Th₂Co₆B in Fm-3m, No. 225
functional: r2SCAN
net magnetic moment μ: 0.28 μ_B/atom